First-principles data

PET-OMat, harmonic, at constant volume, on a structure that the potential relaxed and DFT didn't gives BaNi2Cl6 (P2_1/c) a constant-volume heat capacity CV at 298 K (MLIP, harmonic approximation) of 213.3 J/(mol K).